Calculated properties

crystal; symmetry; method; result
Al3NbO7; Cmcm; r²SCAN+D3(BJ)-ATM; unit cell volume (44 atoms) 541.3 Å³
lutetium(III) fluoride (LuF3); Pnma; r²SCAN+rVV10; unit cell volume (16 atoms) 180.3 Å³
Na2LaReN4; C2; PET-OMat-S (machine-learned potential); conventional cell volume (16 atoms) 286.7 Å³
CaMg5As4; P-3m1; DFT-HSE06; conventional cell volume (Z = 1) 221.8 Å³
OsSb2; Pnnm; DFT-r2SCAN; "conventional cell volume 130.1 Å³; number of formula units Z 2"
rocksalt zirconium(III) nitride; Fm-3m; PET-OMAD-S (machine-learned potential); "unit cell volume 94.21 Å³; number of formula units Z 4"
Ca2InGa2; P4/mbm; DFT-PBE; conventional cell volume (Z = 2) 254.1 Å³
Ba2PtZnN; P4/mmm; DFT (LDA); "cell volume (Z = 1) 120.3 Å³; volume per atom 24.05 Å³"
NaAgF2; R-3m; DFT-r2SCAN; "unit cell volume (hexagonal axes, Z = 3) 179.5 Å³; volume per atom 14.96 Å³"
LaOs2O6; P21/m; DFT-r2SCAN; "unit cell volume 225.4 Å³; number of atoms in the cell 18"
quaternary Heusler RuFeCoSi; -; MACE-MPA-0 (machine-learned potential); unit-cell volume (Z = 4) 194.7 Å³
Ti2VCo; Fm-3m; DFT-r2SCAN; "cell volume V (16 atoms) 229.6 Å³; volume per atom 14.35 Å³"
Ti14V8SiCH3Se42; P3; r²SCAN+rVV10; unit cell volume (69 atoms) 1470 Å³
C16H18N2; P-1; r²SCAN+rVV10; conventional cell volume (36 atoms) 303.5 Å³
NiSnSeS2; C2/m; r²SCAN+rVV10; "cell volume V 464.2 Å³; number of atoms in the cell 20"
Y2CoPtC; P4/mmm; DFT-HSE06; "volume of the conventional unit cell 87.02 Å³; number of atoms in the cell 5; volume per atom 17.40 Å³"
InBr; Cmcm; r²SCAN+D3; unit cell volume (Z = 4) 251.5 Å³
δ-AuSn; P63/mmc; DFT-PBE; "unit cell volume 95.48 Å³; number of atoms in the cell 4; volume per atom 23.87 Å³"
Fe8O9; R-3; r²SCAN+U; "unit cell volume (hexagonal axes) 543.1 Å³; number of atoms in the cell 51"
Cu4In3GaO8; C2/m; DFT (LDA); "cell volume V 408.5 Å³; number of formula units Z 2"
Ba3SiO; Cmcm; r²SCAN+rVV10; unit cell volume (Z = 4) 639.8 Å³
Tm5Ni6Cd11; Cmmm; DFT-PBE; "cell volume V 880.0 Å³; number of formula units Z 2"
InGa2N2Sb; P3m1; rev-vdW-DF2; "volume of the unit cell 111.4 Å³; number of formula units Z 1"
Ta3Nb4VC5N3; Cm; MACE-MPA-0 (machine-learned potential); "cell volume V 358.6 Å³; number of formula units Z 2; volume per atom 11.21 Å³"
Ba2GeBi2; C2/m; GAM; "unit-cell volume 820.4 Å³; number of atoms in the cell 20"
InB2AsSb2; P3m1; DFT-r2SCAN; "cell volume 129.6 Å³; number of atoms in the cell 6; volume per atom 21.59 Å³"
BaCu; P63/mmc; PET-MAD-S 1.6 (machine-learned potential); "unit cell volume (Z = 4) 278.5 Å³; volume per atom 34.82 Å³"
beta-germanium(II) telluride; -; DFT-r2SCAN; volume of the unit cell (8 atoms) 211.3 Å³
Li2ClBr; P3m1; optB88-vdW; unit cell volume (4 atoms) 90.87 Å³
D024 TiPt3; P63/mmc; DFT-r2SCAN; "unit cell volume 241.1 Å³; number of atoms in the cell 16; volume per atom 15.07 Å³"
thallium gallium selenide (TlGaSe2); Pmn21; DFT (LDA); "unit cell volume 189.3 Å³; number of atoms in the cell 8; volume per atom 23.67 Å³"
rocksalt columbium carbide; -; AM05; cell volume (8 atoms) 87.68 Å³